DFT results

## emplectite BiCuS₂, S self-interstitial (Sᵢ)
DD-RSH-CAM results
(+1/0) CTL above the VBM: 0.24 eV
(+1/0) CTL below the CBM: 1.23 eV
(0/-2) CTL above the VBM: 1.43 eV
(0/-2) CTL below the CBM: 0.04 eV

## tetragonal Mg₂ZnN₂ (space group I4/mmm), Al atom occupying a Zn lattice site (AlZn)
r²SCAN with HSE06 band edges results
(+1/0) CTL above the VBM: 0.89 eV
(+1/0) CTL below the CBM: 0.44 eV

## MgO (space group Fm-3m), B on Mg's site
DD-RSH-CAM results
(+1/0) CTL above the VBM: 7.20 eV
(+1/0) CTL below the CBM: 1.37 eV
(0/-1) CTL above the VBM: 7.70 eV
(0/-1) CTL below the CBM: 0.87 eV

## antiferroelectric PbZrO₃, O self-interstitial (Oᵢ)
HSE results
remark: From another starting structure this defect rearranged the whole cell, so a lower form exists, its energies are upper limits, and its levels may be wrong
(+2/0) CTL above the VBM: 0.56 eV
(+2/0) CTL below the CBM: 3.33 eV
(0/-2) CTL above the VBM: 1.52 eV
(0/-2) CTL below the CBM: 2.37 eV

## BaMg2Sb2 (space group P-3m1), O on Sb's site
HSE results
(+1/0) CTL above the VBM: 0.93 eV
(+1/0) CTL below the CBM: 0.44 eV
(0/-1) CTL above the VBM: 1.32 eV
(0/-1) CTL below the CBM: 0.05 eV

## triclinic C₁₄H₁₃N₅O₅ (space group P-1), Cl atom occupying an O lattice site (ClO), on the 2i (0.38, 0.73, 0.93) site
HSE results
(+1/0) CTL above the VBM: 0.99 eV
(+1/0) CTL below the CBM: 1.58 eV
(0/-1) CTL above the VBM: 1.76 eV
(0/-1) CTL below the CBM: 0.81 eV

## tetragonal SrHfO3 (space group I4/mcm), Al on Hf's site
r²SCAN with HSE06 band edges results
remark: further charges may be stable; The perfect crystal gains by a distortion that a defect or a carrier set off in another calculation, so it is probably unstable at 0 K, and these numbers are for the undistorted form
(0/-1) CTL above the VBM: 1.14 eV
(0/-1) CTL below the CBM: 4.58 eV

## tetragonal Ba₂ScO₃F (space group I4mm), Cr atom occupying a Sc lattice site (CrSc)
DD-RSH-CAM results
(+2/+1) CTL above the VBM: 1.01 eV
(+2/+1) CTL below the CBM: 5.49 eV
(+1/0) CTL above the VBM: 1.90 eV
(+1/0) CTL below the CBM: 4.60 eV
(0/-1) CTL above the VBM: 4.99 eV
(0/-1) CTL below the CBM: 1.52 eV

## triclinic CaSi₂O₅ (space group P-1), P atom occupying a Si lattice site (PSi), on the 2i (0.37, 0.3, 0.93) site
HSE results
(+1/-1) CTL above the VBM: 5.31 eV
(+1/-1) CTL below the CBM: 1.63 eV

## orthorhombic Mg₃HgS₄ (space group Pmn2₁), interstitial H (Hᵢ)
DD-RSH-CAM results
(+1/-1) CTL above the VBM: 3.18 eV
(+1/-1) CTL below the CBM: 0.88 eV

## cubic SrY₂O₄ (space group Fd-3m), O self-interstitial (Oᵢ)
r²SCAN with HSE06 band edges results
(+1/0) CTL above the VBM: 0.72 eV
(+1/0) CTL below the CBM: 4.55 eV
(-1/-2) CTL above the VBM: 2.94 eV
(-1/-2) CTL below the CBM: 2.34 eV

## 4H-SiC, Mg–C complex (Mg_Si–Cᵢ)
HSE results
remark: Mg_Si–C_i(+2) can rearrange into a lower defect; Mg_Si–C_i can rearrange into a lower defect
(+2/+1) CTL above the VBM: 0.80 eV
(+2/+1) CTL below the CBM: 2.34 eV

## Rb2NaAl6F21 (space group C2), interstitial H
HSE results
remark: further charges may be stable; By its imaginary polar vibration the perfect crystal would distort at 0 K, and these numbers are for the undistorted form
(+1/-1) CTL above the VBM: 6.94 eV
(+1/-1) CTL below the CBM: 2.62 eV

## tetragonal AgIn₂PSe₂ (space group I-4m2), Sn atom occupying an In lattice site (SnIn)
r²SCAN+rVV10 with HSE06 band edges results
(+1/0) CTL above the VBM: 0.85 eV
(+1/0) CTL below the CBM: 0.01 eV

## rutile SnO2 (space group P42/mnm), Ga on Sn's site next to N on O's site
PBE0 results
remark: Ga_Sn–N_O(+3) has rearranged away from the named sites
(+3/-1) CTL above the VBM: 2.11 eV

## orthorhombic Zr₃O₃N₂ (space group Cmcm), O monovacancy (VO), site (0, 0.04, 0.12), multiplicity 8, Wyckoff letter f
DD-RSH-CAM results
remark: further charges may be stable
(+2/+1) CTL above the VBM: 2.79 eV
(+2/+1) CTL below the CBM: 2.02 eV
(+1/0) CTL above the VBM: 3.38 eV
(+1/0) CTL below the CBM: 1.44 eV

## amorphous SrTiO₃, interstitial C (Cᵢ), arithmetic mean over sites
HSE results
remark: this method failed its lab check; a learned potential made the glass
(+4/+3) CTL above the VBM: 3.30 eV
(+4/+3) CTL below the CBM: 1.51 eV
(+3/+2) CTL above the VBM: 2.19 eV
(+3/+2) CTL below the CBM: 2.62 eV
(+2/+1) CTL above the VBM: 3.76 eV
(+2/+1) CTL below the CBM: 1.04 eV

## Ag2GaAlSe4 (space group I-4), Al vacancy
HSE results
(+1/0) CTL above the VBM: 0.55 eV
(+1/0) CTL below the CBM: 1.33 eV
(-2/-3) CTL above the VBM: 1.35 eV
(-2/-3) CTL below the CBM: 0.53 eV

## sinoite (Si₂ON₂), O monovacancy (VO)
HSE results
remark: further charges may be stable
(+2/0) CTL above the VBM: 1.30 eV
(+2/0) CTL below the CBM: 5.28 eV
(0/-1) CTL above the VBM: 5.73 eV
(0/-1) CTL below the CBM: 0.86 eV
(-1/-2) CTL above the VBM: 6.44 eV
(-1/-2) CTL below the CBM: 0.15 eV

## Ba2BiSbO6 (space group R-3), K on Ba's site
r²SCAN with HSE06 band edges results
(0/-1) CTL above the VBM: 0.01 eV
(0/-1) CTL below the CBM: 2.85 eV

## amorphous Al2SiO5, Zn on Al's site, mean over sites
r²SCAN results
remark: the same calculation in HSE06 failed its lab check; a learned potential made the glass
(0/-1) CTL above the VBM: 0.37 eV

## ZnSe, Cu atom occupying a Zn lattice site (CuZn)
r²SCAN with HSE06 band edges results
remark: further charges may be stable
(0/-1) CTL above the VBM: 1.12 eV
(0/-1) CTL below the CBM: 1.29 eV
lab value: ZnSe (F-43m): defect level above the valence band = 650 meV (for Cu, acceptor), defect level below the conduction band = 1.98 eV (single crystal, for Cu, acceptor, Cu on Zn site, singly negative to neutral)

## rutile GeO₂ (space group P4₂/mnm), oxygen divacancy (VO–VO)
r²SCAN results
remark: v_O–v_O(+4) may not be converged
(+4/+2) CTL above the VBM: 0.34 eV

## orthorhombic Pb₃ZrTi₂O₉ (space group Pmm2), N atom occupying an O lattice site (NO), 1c site (0.5, 0, 0.65)
HSE results
(+3/+2) CTL above the VBM: 0.22 eV
(+3/+2) CTL below the CBM: 3.17 eV

## orthorhombic RbTiO(PO₄) (space group Pna2₁), interstitial H (Hᵢ)
HSE results
(+1/0) CTL above the VBM: 4.00 eV
(+1/0) CTL below the CBM: 0.79 eV

## zinc-blende InP (space group F-43m), Ta on In's site
r²SCAN+rVV10 with HSE06 band edges results
(+2/+1) CTL above the VBM: 0.57 eV
(+2/+1) CTL below the CBM: 0.85 eV
(+1/0) CTL above the VBM: 0.91 eV
(+1/0) CTL below the CBM: 0.50 eV

## orthorhombic Mg₂SnGeN₄ (space group Pmn2₁), N monovacancy (VN), crystallographic site 2a located at 0, 0.36, 0.11
r²SCAN with HSE06 band edges results
(+3/+2) CTL above the VBM: 0.31 eV
(+3/+2) CTL below the CBM: 2.42 eV
(+2/+1) CTL above the VBM: 0.32 eV
(+2/+1) CTL below the CBM: 2.41 eV
(+1/0) CTL above the VBM: 2.36 eV
(+1/0) CTL below the CBM: 0.37 eV

## tetragonal CuBO₂ (space group I-42d), B monovacancy (VB)
HSE results
(-2/-3) CTL above the VBM: 1.79 eV
(-2/-3) CTL below the CBM: 1.11 eV

## Cu6As4S9 (space group P1), Fe on As's site, site 1a at 0.87 0.29 0.37
r²SCAN with HSE06 band edges results
remark: further charges may be stable
(-1/-2) CTL above the VBM: 0.82 eV
(-1/-2) CTL below the CBM: 0.29 eV

## triclinic Pb₂B₂O₅ (space group P1), Ni atom occupying a Pb lattice site (NiPb), crystallographic site 1a located at 0.75, 0.49, 0.17
HSE results
remark: further charges may be stable
(+2/0) CTL above the VBM: 0.12 eV
(+2/0) CTL below the CBM: 3.64 eV
(0/-1) CTL above the VBM: 3.24 eV
(0/-1) CTL below the CBM: 0.53 eV

## trigonal LaSiBO₅ (space group P3₁), F atom occupying an O lattice site (FO), crystallographic site 3a located at 0.55, 0.4, 0.67
HSE results
remark: further charges may be stable
(+1/-1) CTL above the VBM: 5.02 eV
(+1/-1) CTL below the CBM: 2.16 eV

## trigonal ScAlTeO₆ (space group P-31c), Mg atom occupying a Sc lattice site (MgSc)
r²SCAN with HSE06 band edges results
remark: further charges may be stable
(0/-1) CTL above the VBM: 1.29 eV
(0/-1) CTL below the CBM: 4.01 eV